DFT results

Formula  Space group  Case  Theory  Remark  Result
ordered CdSiAs0.5P1.5  C2  oxygen substitutional on arsenic (O_As)  r2SCAN with HSE06 band edges  further charges may be stable  charge-state transition level (1+/1-) referenced to the VBM 1.56 eV; charge-state transition level (1+/1-) under the CBM 0.35 eV
HfO2  Pca2_1  arsenic interstitial (As_i)  HSE06  -  charge-state transition level (5+/3+) referenced to the VBM 2.02 eV; charge-state transition level (5+/3+) under the CBM 4.07 eV; charge-state transition level (3+/1+) referenced to the VBM 3.04 eV; charge-state transition level (3+/1+) under the CBM 3.04 eV; charge-state transition level (1+/1-) referenced to the VBM 3.71 eV; charge-state transition level (1+/1-) under the CBM 2.37 eV
WYB4  Pbam  silicon substitutional on boron (Si_B), Wyck. 4h, x/a = 0.21, y/b = 0.81, z/c = 0.5  r2SCAN with HSE06 band edges  -  charge-state transition level (1+/0) referenced to the VBM 0.42 eV; donor ionization energy (1+/0) 0.01 eV
Cu4Na2S3  C2/m  chlorine substitutional on sulfur (Cl_S), crystallographic site 4i, (x, y, z) = (0.34, 0, 0.89)  r2SCAN with HSE06 band edges  further charges may be stable  charge-state transition level (1+/1-) referenced to the VBM 0.50 eV; charge-state transition level (1+/1-) under the CBM 0.28 eV
ordered Ga0.5Al0.5Sb  P-4m2  missing antimony atom (v_Sb)  HSE06  -  charge-state transition level (2-/3-) referenced to the VBM 0.85 eV; charge-state transition level (2-/3-) under the CBM 0.25 eV
Ag5(PO4)Se  P4/nmm  interstitial O  HSE06  -  charge-state transition level (1+/0) referenced to the VBM 0.06 eV; donor ionization energy (1+/0) 1.29 eV
ordered Mg0.5Zn0.5O  R-3m  lithium substitutional on zinc (Li_Zn)  r2SCAN with HSE06 band edges  further charges may be stable  acceptor ionization energy (0/1-) 0.78 eV; charge-state transition level (0/1-) under the CBM 3.69 eV
K2Ca6Si4O15  P2/c  F on O's site, site 4g at 0.29 0.49 0.99  HSE06  -  charge-state transition level (1+/1-) referenced to the VBM 5.55 eV; charge-state transition level (1+/1-) under the CBM 1.11 eV